First-principles data

Calculations on MgAl₂Se₄ in P4̄2m (ordered, space group P222) with B1WC (remark: doubtful: it includes the strain energy of another functional's geometry) yield an energy relative to the P-42m order of 0.016 meV/atom.